Calculated properties

Q: What does G0W0 with the Bethe-Salpeter equation (from r²SCAN) give for potassium scandium tungstate (KScW2O8) in P-3m1?
A: The theoretical optical band gap (G0W0-BSE) is 5.23 eV, the G0W0-BSE energy of the first direct exciton is 5.26 eV and the theoretical exciton binding energy included in the optical gap is 1.78 eV.